{"formula": "cubic Ca₃BiN (110) deposited on hexagonal SrAs (10-10)", "xc": "r²SCAN+rVV10 with HSE06 band edges", "valence-band offset (Ca₃BiN minus SrAs) [eV]": 1.08, "conduction-band offset (Ca₃BiN minus SrAs) [eV]": 1.22}